trirutile Ta$_{2}$VO$_{6}$ was studied in r2SCAN meta-GGA, where its net moment per formula unit equals 0.00 μB.
Within HSE06 hybrid DFT, Pb$_{7}$Ni$_{8}$GeI$_{8}$O$_{48}$ (P1) (remark: the magnetic order is undecided) is found to have a net moment per formula unit of 8.00 μB.
RuCoNi$_{2}$ (F$\bar{4}$3m) was studied in optB88-vdW (remark: another spin order may be lower), where its net moment per formula unit equals 3.74 μB.
Within DFT (PBEsol), PaAu$_{2}$Al$_{2}$ (I4/mmm) is found to have a net moment per formula unit of 0.00 μB.
Within r2SCAN meta-GGA, CsSc2ThAsTe3 (P-3m1) is found to have a net moment per formula unit of 0.00 μB.
HfTiSbSe$_{6}$ (P$\bar{1}$) was studied in r2SCAN+rVV10, where its net moment per formula unit equals 0.00 μB.
holmium titanate pyrochlore was studied in r2SCAN meta-GGA (remark: 4f moments left out), where its net moment per formula unit equals 0.00 μB.
Within r2SCAN+D4, Sb$_{4}$Si$_{2}$Te$_{3}$ (P$\bar{3}$m1) is found to have a net moment per formula unit of 0.00 μB.
Pu$_{2}$HBr$_{3}$ (C2/m) was studied in r2SCAN+rVV10, where its net moment per formula unit equals 0.00 μB.
Hf$_{4}$Fe$_{4}$Cu$_{2}$Rh$_{2}$AlIn$_{3}$ (Fmm2) was studied in DFT (PBEsol) (remark: not the ground state), where its net moment per formula unit equals 1.40 μB.
RuAg$_{4}$Cu$_{5}$ (P3m1) was studied in r2SCAN meta-GGA (remark: another spin order may be lower), where its net moment per formula unit equals 1.14 μB.
Within SCAN, HfV3O8 (C2/m) (remark: another spin order may be lower) is found to have a net moment per formula unit of 3.0 μB.
magnesium selenite (MgSeO$_{3}$) (P$\bar{1}$) was studied in r2SCAN+rVV10, where its net moment per formula unit equals 0.00 μB.
Pt3Fe4 (I4/mmm) was studied in DFT (PBEsol) (remark: another spin order may be lower), where its net moment per formula unit equals 12.27 μB.
NaCu(SO$_{4}$)F (C2/c) was studied in r2SCAN meta-GGA, where its net moment per formula unit equals 0.00 μB.
Ir2VTe2 (Pbam) was studied in r2SCAN+rVV10, where its net moment per formula unit equals 0.00 μB.
Within DFT (PBEsol), Ni$_{2}$PdIn (P4/mmm) (remark: another spin order may be lower) is found to have a net moment per formula unit of 0.62 μB.
TiPdGe (Pnma) was studied in r2SCAN meta-GGA, where its net moment per formula unit equals 0.00 μB.
LaNd$_{2}$TaO$_{7}$ (Pnma) was studied in HSE06 hybrid DFT (remark: 4f moments left out), where its net moment per formula unit equals 0.00 μB.
Within r2SCAN+rVV10, SrZnOTe (P6$_{3}$mc) is found to have a net moment per formula unit of 0.00 μB.
Within PBEsol+SOC, Mn$_{3}$As (Pm$\bar{3}$n) is found to have a net moment per formula unit of 3.34 μB.
AgHg$_{2}$NbF$_{6}$ (P$\bar{3}$1m) was studied in vdW-DF3-opt2, where its net moment per formula unit equals 0.00 μB.
Within r2SCAN+U, Sr$_{8}$V$_{6}$O$_{19}$ (C2) is found to have a net moment per formula unit of 0.00 μB.
Sr$_{2}$CrOsO$_{6}$ (P2$_{1}$/m) was studied in r2SCAN+U, where its net moment per formula unit equals 0.00 μB.